With GAM, we obtain for rhombohedral RbCd2BO3BrCl (R3) (remark: doubtful: it includes the strain energy of another functional's geometry) an energy of mixing from RbCd2BO3Br2 and RbCd2BO3Cl2 in the R32 structure of -0.556 meV/atom.